Calculated properties

Within r²SCAN, tetragonal KIn(CN)4 in I41/a is found to have a unit cell volume (40 atoms) of 801.2 Å³.
cubic Cd3SnO in Pm-3m was studied in r²SCAN, where its unit cell volume (Z = 1) equals 101.5 Å³.
triclinic Sr5CoP4 in P-1 was studied in r²SCAN, where its volume of the conventional unit cell equals 2214 Å³, its number of formula units Z equals 8 and its volume per atom equals 27.67 Å³.
triclinic ZnHg2Se2Te in P1 was studied in Stillinger-Weber (force field), where its volume of the unit cell equals 336.8 Å³ and its number of formula units Z equals 2.
RuWO5 in Amm2 was studied in GGA-PBEsol, where its unit cell volume (Z = 2) equals 179.3 Å³ and its volume per atom equals 12.81 Å³.
Within r²SCAN, orthorhombic Y3TaN4 in Cmmm is found to have a volume of the conventional unit cell (Z = 2) of 211.8 Å³.
Within GGA-PBE, monoclinic BiPSe4 in Cm is found to have a cell volume (Z = 2) of 402.0 Å³.
tetragonal TiNbSn2As2 in P4mm was studied in GGA-PBEsol, where its volume of the unit cell (Z = 1) equals 116.3 Å³.
Ca2CdO2I2 in C2/m was studied in LDA, where its volume of the unit cell equals 308.9 Å³ and its number of formula units Z equals 2.
Within MS-PBEl, orthorhombic CdHg3Te4 in Amm2 is found to have a unit cell volume of 598.1 Å³ and a number of formula units Z of 2.
Within r²SCAN, PbNbF6 in C2/m is found to have a cell volume of 317.0 Å³ and a number of atoms in the cell of 16.
IrGe2 in I4/mcm was studied in MS-PBEl, where its unit cell volume equals 187.5 Å³, its number of formula units Z equals 4 and its volume per atom equals 15.62 Å³.
Within r²SCAN, rock-salt lead monoselenide is found to have a cell volume of 236.1 Å³ and a number of formula units Z of 4.
orthorhombic NbFeSi in Pnma was studied in r²SCAN, where its unit cell volume equals 166.4 Å³ and its number of formula units Z equals 4.
monoclinic LaS2 (lanthanum disulphide) in C2/m was studied in HSE12, where its volume of the unit cell (12 atoms) equals 310.9 Å³.
CoFeF6 in P-1 was studied in r2SCAN+U, where its cell volume V equals 352.6 Å³ and its number of atoms in the cell equals 24.
Within PET-MAD-S 1.6 (machine-learned potential), tetragonal CsCuC2 in P42/mmc is found to have a unit-cell volume (8 atoms) of 225.8 Å³.
tetragonal UPSe in P4/nmm was studied in r²SCAN, where its cell volume V equals 130.8 Å³ and its number of formula units Z equals 2.
Within r²SCAN, hexagonal Lu2Fe3Ga in P63/mmc is found to have a unit cell volume (12 atoms) of 195.4 Å³ and a volume per atom of 16.28 Å³.
tetragonal Ag2HgGeS4 in I-4 was studied in r2SCAN+rVV10, where its volume of the unit cell (Z = 2) equals 365.1 Å³.
monoclinic MgCu2Ga4 in C2/m was studied in r²SCAN, where its unit cell volume equals 221.6 Å³, its number of atoms in the cell equals 14 and its volume per atom equals 15.83 Å³.
rhombohedral Ba2NiIrO6 in R-3m was studied in r²SCAN, where its unit cell volume (hexagonal axes, Z = 6) equals 811.2 Å³ and its volume per atom equals 13.52 Å³.
Within r²SCAN, La5Si3O13 in P63/m is found to have a conventional cell volume of 598.5 Å³ and a number of formula units Z of 2.
Within r²SCAN, orthorhombic TiNbTc in Pnma is found to have a unit cell volume (Z = 4) of 193.0 Å³ and a volume per atom of 16.08 Å³.